First-principles data

- beta-MgPd3 [Pm-3m]: PET-OMAD-S (machine-learned potential) lowest optical phonon at the zone centre (negative if imaginary) 141.2 cm⁻¹, mean linear thermal expansion coefficient at 300 K 10.08 10⁻⁶/K, mean Grüneisen parameter at 300 K 1.697, heat capacity at constant pressure at 300 K 95.80 J/(mol K), entropy at 298.15 K 137.00 J/(mol K)